Crystal  Space group  Functional  N(EF) with SOC [per eV per atom]  Cohesive energy per atom with spin-orbit coupling (SOC) [eV/atom]
Zn2PtNi  I4/mmm  r²SCAN  0.29  3.60